Crystal & Symmetry & Functional & Result \\
\hline
Hf3Zr3N4O6 & Cm & r2SCAN & unit cell volume 449.4 Å³; number of formula units Z 2 \\
delta′-LiAl3 & Pm-3m & SCAN & unit-cell volume 63.64 Å³; number of formula units Z 1 \\
Ti6GaO & R-3 & LAK & volume of the conventional unit cell (hexagonal axes) 374.5 Å³; number of atoms in the cell 24; volume per atom 15.61 Å³ \\
InGa4AsSb4 & R3m & BEEF-vdW & cell volume V (hexagonal axes) 920.6 Å³; number of formula units Z 3; volume per atom 30.69 Å³ \\
Zn2NF & P212121 & r2SCAN+rVV10 & unit cell volume 218.7 Å³; number of atoms in the cell 16 \\
rhombohedral Ga$_4$BP$_5$ & R3m, No. 160 & r2SCAN & conventional cell volume (hexagonal axes) 556.4 Å³; number of atoms in the cell 30 \\
LaNi2GeSb & P4/nmm & r2SCAN & cell volume (10 atoms) 185.5 Å³ \\
orthorhombic Mg$_6$CdZnS$_8$ & Cmmm, No. 65 & MACE-MPA-0 (machine-learned potential) & unit cell volume 576.7 Å³; number of atoms in the cell 32 \\